crystal; space group; system; method; remark; result
CSe2; Cmce; at 6 GPa; HSE06; -; calculated VBM–CBM gap 1.4 eV
BaNiCu2; R-3m; -; PBEsol+DMFT; -; "largest persistent d-electron local moment in the paramagnet 0.121 μB; highest instantaneous on-site magnetic moment of the d electrons 0.942 μB; quasiparticle mass enhancement 1.296"
Sr2CrPaS6; P2_1/c; evaluated at temperature T = 300 K; r²SCAN; -; "median free path of the heat carriers 49 nm; median group velocity vg of the heat carriers 2.4 km s⁻¹; median relaxation time τ of the heat carriers 17 ps"
Zr4BN2; Cmcm; -; r²SCAN; -; "modulus of rigidity 118 GPa; elastic modulus (E) 296 GPa"
Fd-3m LuRh2(110) on F-43m InAs(110); -; -; r2SCAN+rVV10 with HSE06 band edges; this method failed a lab check: a barrier's change between two metals on one substrate; "Schottky barrier to the conduction band -0.281 eV; Schottky barrier to the valence band 0.572 eV"
ordered In0.625Ga0.375Te0.5Se0.5; Cm; two-dimensional (2D) nanosheet, 1 ML; r2SCAN+D3(BJ); -; electron effective mass m* 0.32 m_0
Sr8As2P3; Cmmm; -; r2SCAN+rVV10; -; magnetization M 0.1 μB per atom
Li3BS3; Pnma; Cl_S center, Wyckoff 8d, x = 0.08, y = 0.59, z = 0.24; r2SCAN with HSE06 band edges; -; "ZPL (h⁺ capture at q = 0) 2.90 eV; dFC (hole capture, initial charge state 0) 2.12 eV; average phonon energy for hole capture in charge state 0 46 meV; Huang–Rhys factor (lower bound) for hole capture in the 0 charge state 46.5; classical NMP hole-capture barrier (initial charge state 0) 0.07 eV"